DFT results

TaAuAl (space group P4/nmm) / r2SCAN meta-GGA / CIE 1976 lightness 80 / a* (CIELAB colour) -6 / CIELAB b* 7 / CIELAB chroma C* 9